TiNb5Mn6 [Immm] | r2SCAN | unit cell volume (24 atoms): 335.8 Å³
Rb₂NaRhF₆ [Fm3̄m] | PBEsol | cell volume V (40 atoms): 606.9 Å³ | volume per atom: 15.17 Å³
InSbBr₆ [C2] | r2SCAN+rVV10 | volume of the conventional unit cell (Z = 2): 517.4 Å³
W3MoSe8 [Pmm2] | rev-vdW-DF2 | conventional cell volume: 247.1 Å³ | number of formula units Z: 1